Simulation summary

hexagonal AgAsCa (space group P63/mmc, No. 194)
functional: DFT-HSE06
computed least direct gap: 0.31 eV
computed band gap with spin-orbit coupling: 0.24 eV
computed least direct gap with spin-orbit coupling: 0.24 eV

CaAl4S7 (space group Pmn21)
functional: DFT-HSE06
computed least direct gap: 4.49 eV
computed band gap with spin-orbit coupling: 4.35 eV

Cs5Rb3Cl8 (space group R-3m)
functional: r2SCAN+rVV10
energy above hull: 31 meV/atom
cohesive energy: 3.34 eV/atom
density: 3.20 g/cm³

orthorhombic AlFe3Mn4 (space group Immm, No. 71)
functional: DFT-r2SCAN
net moment: 0.00 μB/atom